Calculated properties

ThTeO4 (P21/c) by r2SCAN+D4 → cell volume V 372.2 Å³, number of atoms in the cell 24
Mg3ZnO4 (Pm-3m) by RPBE → cell volume V 81.06 Å³, number of formula units Z 1, volume per atom 10.13 Å³
full-Heusler AlFe2V by r2SCAN → cell volume V 181.1 Å³, number of atoms in the cell 16
rhombohedral AlLaO3 by PET-OMat-S (machine-learned potential) → cell volume V (hexagonal axes) 334.2 Å³, number of formula units Z 6
Ta3Nb3P2N4 (P1) by LDA → cell volume V 146.4 Å³, number of atoms in the cell 12
InSiSe3 (R-3) by vdW-DF-cx → cell volume V (hexagonal axes, 30 atoms) 738.0 Å³
Sc2PBrCl2 (P4/mmm) by PET-MAD-S 1.6 (machine-learned potential) → cell volume V (Z = 1) 143.8 Å³
ZrAgSn (P63mc) by MS-PBEl → cell volume V (Z = 2) 122.9 Å³, volume per atom 20.49 Å³
titanium carbide Ti3C (Pnma) by PET-OMat-S (machine-learned potential) → cell volume V (16 atoms) 213.4 Å³
Nb2RuCo (P4/mmm) by optB86b-vdW (remark: not the ground state) → cell volume V 60.37 Å³, number of formula units Z 1
cesium tin bromide CsSn2Br5 (I4/mcm) by r2SCAN+rVV10 → cell volume V (32 atoms) 1081 Å³, volume per atom 33.78 Å³
GaPOSe2S (P1) by MACE-MPA-0 (machine-learned potential) → cell volume V 146.2 Å³, number of formula units Z 1
intermetallic ScPt2Ga (P63/mmc) by PBEsol → cell volume V 134.2 Å³, number of atoms in the cell 8
aluminum indium nitride AlInN2 (P-6m2) by PBEsol+D3(BJ) → cell volume V 65.72 Å³, number of formula units Z 1
mercury zinc telluride Hg3ZnTe4 (P-4m2) by PET-OMAD-S (machine-learned potential) → cell volume V (8 atoms) 263.0 Å³
cubic NbSrO3 by PBEsol → cell volume V 64.60 Å³, number of atoms in the cell 5, volume per atom 12.92 Å³
V5Al2C3 (R-3m) by r2SCAN → cell volume V (hexagonal axes) 337.8 Å³, number of formula units Z 3
Pb4SSe3 (P4/mmm) by PBE → cell volume V 234.2 Å³, number of formula units Z 1
magnesium lead phosphide MgPbP2 (I-42d) by r2SCAN+D3(BJ) → cell volume V 415.7 Å³, number of atoms in the cell 16
cesium lead antimonide Cs2PbSb2 (Ibam) by HSE06 → cell volume V (20 atoms) 993.1 Å³
intermetallic PtIn2 (Fm-3m) by LDA → cell volume V 254.5 Å³, number of formula units Z 4
W4BC (P2/c) by CHGNet 0.3.0 (machine-learned potential) → cell volume V 156.5 Å³, number of atoms in the cell 12
In2GaAlO6 (P-6m2) by WC → cell volume V (10 atoms) 113.9 Å³, volume per atom 11.39 Å³
beryllium nickel aluminum oxide Be4Ni3Al5O16 (P1) by r2SCAN+U → cell volume V 233.5 Å³, number of formula units Z 1